DFT results

tetragonal ordered PbS0.5Te0.5 [I-42d]; optPBE-vdW; volume of the conventional unit cell: 681.4 Å³; number of atoms in the cell: 16; volume per atom: 42.59 Å³
Rb2FeCoF6 [Fm-3m]; PBE+U; volume of the conventional unit cell (Z = 4): 598.8 Å³; volume per atom: 14.97 Å³
monoclinic In3AlGaPAs4 [C2]; r2SCAN; volume of the conventional unit cell: 1021 Å³; number of formula units Z: 4
orthorhombic Hf4Zr2GaBi2 [Amm2]; MS1 (remark: doubtful: the cell isn't fully relaxed); volume of the conventional unit cell: 394.1 Å³; number of formula units Z: 2; volume per atom: 21.90 Å³
tetragonal ScRuAl5 [P4/mmm]; vdW-DF2; volume of the conventional unit cell (7 atoms): 127.6 Å³
La2PoTe [P4/mmm]; PET-MAD-S 1.6 (machine-learned potential); volume of the conventional unit cell (4 atoms): 138.8 Å³
monoclinic HfTe3 [P21/m]; r2SCAN+D3(BJ)-ATM; volume of the conventional unit cell (8 atoms): 233.7 Å³; volume per atom: 29.21 Å³
hexagonal PbZnBiCl [P-6m2]; rev-vdW-DF2; volume of the conventional unit cell: 222.0 Å³; number of atoms in the cell: 8; volume per atom: 27.75 Å³
cubic NaHfOsH6 [F-43m]; r2SCAN; volume of the conventional unit cell: 304.9 Å³; number of formula units Z: 4
orthorhombic Rb4Al3InGa2 [Imm2]; PBEsol; volume of the conventional unit cell: 626.9 Å³; number of formula units Z: 2; volume per atom: 31.35 Å³
WC-type NbN; PBE; volume of the conventional unit cell (Z = 1): 21.94 Å³; volume per atom: 10.97 Å³
monoclinic Cu2AgAu [P2/m]; HSE06; volume of the conventional unit cell: 60.26 Å³; number of atoms in the cell: 4; volume per atom: 15.07 Å³